Compound & Space group & Functional & Result \\
\hline
In$_{3}$GaAs$_{3}$Sb & Pmm2, No. 25 & DFT-LDA & cell volume V 220.6 Å³; number of atoms in the cell 8 \\
CdTi(BO$_{3}$)$_{2}$ & R-3, No. 148 & r2SCAN meta-GGA & cell volume V (hexagonal axes) 303.0 Å³; number of atoms in the cell 30 \\
intermetallic CuIr & P4/mmm, No. 123 & MACE-MPA-0 (machine-learned potential) & cell volume V 26.61 Å³; number of atoms in the cell 2 \\
indium scandium nitride InScN$_{2}$ & P3m1, No. 156 & r2SCAN meta-GGA & cell volume V (4 atoms) 60.04 Å³ \\
cesium calcium tin oxide Cs$_{2}$CaSnO$_{4}$ & P2$_{1}$/m, No. 11 & r2SCAN meta-GGA & cell volume V (Z = 2) 342.7 Å³ \\
In$_{2}$SbF & P4/nmm, No. 129 & DFT (PBEsol) & cell volume V (Z = 2) 190.4 Å³; volume per atom 23.81 Å³ \\
GeGaSbSe & P3m1, No. 156 & r2SCAN+D3(BJ)-ATM & cell volume V 109.9 Å³; number of formula units Z 1 \\
sodium monouranate (Na$_{2}$UO$_{4}$) & Pbam, No. 55 & DFT (PBEsol) & cell volume V 193.8 Å³; number of formula units Z 2 \\
IrGaO4 & Cmmm & r2SCAN meta-GGA & cell volume V 124.5 Å³; number of formula units Z 2; volume per atom 10.38 Å³ \\
BST50 (BaSrTi$_{2}$O$_{6}$) & P6$_{3}$/mmc, No. 194 & r2SCAN meta-GGA & cell volume V (20 atoms) 262.6 Å³ \\
V2ZnHg3Ga2 & Fmmm & r2SCAN+SOC & cell volume V 531.0 Å³; number of atoms in the cell 32 \\
Sc$_{4}$AsS$_{4}$ & I4/m, No. 87 & DFT (PBEsol) & cell volume V 350.4 Å³; number of formula units Z 2 \\
alpha-KNO3 & Pnma & r2SCANh & cell volume V 310.0 Å³; number of formula units Z 4 \\
Sn$_{4}$SiGe$_{3}$O$_{16}$ & Pmm2, No. 25 & MACE-MPA-0+D3(BJ) (machine-learned potential) & cell volume V (24 atoms) 258.2 Å³; volume per atom 10.76 Å³ \\
A15 V3Sn & Pm-3n & DFT-LDA & cell volume V (8 atoms) 114.4 Å³ \\
barium strontium cadmium phosphide BaSrCd$_{4}$P$_{4}$ & C2/m, No. 12 & DFT (PBEsol) & cell volume V (20 atoms) 478.7 Å³; volume per atom 23.94 Å³ \\